[r2SCAN+U] AlNiTeO6 in P4_2nm: unit cell volume = 178.7 Å³, number of atoms in the cell = 18
[LAK] ZrCu in Pm-3m: volume of the unit cell = 36.40 Å³, number of atoms in the cell = 2
[SevenNet-0 (machine-learned potential)] RuPd3Si8 in Pm-3m: volume of the conventional unit cell (12 atoms) = 192.0 Å³
[optB88-vdW] VW2 in I4/mmm: unit cell volume = 90.49 Å³, number of atoms in the cell = 6, volume per atom = 15.08 Å³
[GGA-PBEsol] NaCsS in P4/nmm: unit cell volume (Z = 2) = 175.8 Å³
[PBE+D3] SnSSe in P63mc: unit cell volume (Z = 2) = 151.4 Å³, volume per atom = 25.23 Å³
[r²SCAN] hexagonal tungsten monocarbide in P-6m2: unit cell volume = 20.83 Å³, number of formula units Z = 1
[r²SCAN] NiTc9 in P2_1/m: conventional cell volume = 276.0 Å³, number of atoms in the cell = 20
[DFT-LDA] V2W5Nb in I4/mmm: unit cell volume = 239.0 Å³, number of formula units Z = 2, volume per atom = 14.94 Å³
[rigid-ion Morse (force field)] MgSiO3 in R32: cell volume V (hexagonal axes, 30 atoms) = 273.1 Å³
[r²SCAN] Mo2BSi in P6_3/mmc: unit cell volume (8 atoms) = 104.3 Å³
[r2SCAN+SOC] Cd2Zn3Te5 in I-4m2: cell volume V = 623.0 Å³, number of atoms in the cell = 20
[GGA-PBEsol] RaLi2SiS4 in I-42m: unit cell volume = 354.9 Å³, number of formula units Z = 2, volume per atom = 22.18 Å³
[r²SCAN] Y3Ga2SnGe in Cm: unit-cell volume (Z = 2) = 327.9 Å³, volume per atom = 23.42 Å³
[r2SCAN+rVV10] Fe6SiC2F6 in P-31m: unit cell volume = 171.2 Å³, number of formula units Z = 1
[MACE-MPA-0 (machine-learned potential)] Ni10CoFe in C2/m: cell volume (24 atoms) = 264.3 Å³
[GFN1-xTB (tight binding)] boron monophosphide (BP) in Fmm2: cell volume V (8 atoms) = 128.5 Å³, volume per atom = 16.06 Å³
[GGA-PBEsol] Zn2Au3Cu3Ba8 in Fmm2: conventional cell volume (64 atoms) = 2070 Å³
[GGA-PBE] Ti3CO2 in C2/m: conventional cell volume = 241.7 Å³, number of formula units Z = 4, volume per atom = 10.07 Å³
[r²SCAN] Cr3N2 in R-3m: volume of the unit cell (hexagonal axes, 15 atoms) = 147.4 Å³, volume per atom = 9.826 Å³
[GGA-PBEsol] ordered Cs0.5Rb0.5GaS2 in C2: conventional cell volume (16 atoms) = 467.8 Å³
[PBE+D4] NaTl-type LiZn in Fd-3m: cell volume (16 atoms) = 226.3 Å³, volume per atom = 14.15 Å³
[r2SCAN+D3(BJ)] AsTe in Fm-3m: unit cell volume = 201.6 Å³, number of atoms in the cell = 8, volume per atom = 25.20 Å³
[OFR2] Ta3Sb in Pm-3n: unit cell volume (8 atoms) = 144.6 Å³
[r²SCAN] ordered BeGe0.5Si0.5As2 in I-4: cell volume V (16 atoms) = 310.1 Å³, volume per atom = 19.38 Å³
[PET-OMat-S (machine-learned potential)] GaAlInNAs2 in P1: cell volume V (Z = 1) = 122.5 Å³
[r²SCAN] CuAs2O6 in C2/m: unit-cell volume (18 atoms) = 178.7 Å³
[rMS-RPBEl] SnTa4C2Se in P-6m2: conventional cell volume = 120.6 Å³, number of atoms in the cell = 8
[GGA-PBEsol] ordered Ba0.5Sr1.5MgSb1.5As0.5 in Cm: unit-cell volume = 659.8 Å³, number of atoms in the cell = 20
[vdW-DF-cx] NiYGe3 in Cmmm: conventional cell volume (20 atoms) = 352.2 Å³
[r²SCAN] Zn2Y2S5 in P-4m2: unit cell volume (9 atoms) = 190.2 Å³
[HSE] SrCaMg4Al4N8 in P1: volume of the unit cell (18 atoms) = 217.9 Å³